crystal  space group  method  g(E_F) [per eV per atom]
Ca2Mn2O5  Cm  r²SCAN+U  0.066
Nb3Mo3Al2  R32  r2SCAN meta-GGA  0.94
Ta3Nb6Mo  P21/m  r2SCAN meta-GGA  1.16
ScNiAuZn  F-43m  r2SCAN meta-GGA  0.50